NaTl2GaF6 (Fm-3m) was studied in r2SCAN meta-GGA, where its atomic volume equals 14.8 Å³/atom.

Ti6BAs2 (P-62m) was studied in r2SCAN meta-GGA, where its atomic volume equals 14.8 Å³/atom.